Simulation summary

* NaP2ON3 [P1]: DFT-HSE06 calculated Eg 6.34 eV
* K2LiAlCl6 [P-3m1, trigonal]: r2SCAN+rVV10 separation between the STH level and the top of the valence band 2.65 eV, EST(h⁺) 0.85 eV
* Tl2Mo2O7 [P-1, triclinic]: r2SCAN+rVV10 highest value of the Brillouin figure n⁷p²/(ρv) 1950 10⁻⁹ m² s/kg, orientation-averaged dn/dp 51.75 10⁻³ per GPa, maximum stress-optic coefficient 51.46 per TPa, maximum acousto-optical figure of merit n⁶p²/(ρv³) for longitudinal sound waves 227.42 10⁻¹⁵ s³/kg
* BaCuTeO4 [Cc, monoclinic]: r2SCAN+rVV10 ρ 5.79 g/cc, E_hull (compound itself excluded from the hull) 137 meV/atom, cohesive energy (E_coh) 4.52 eV atom⁻¹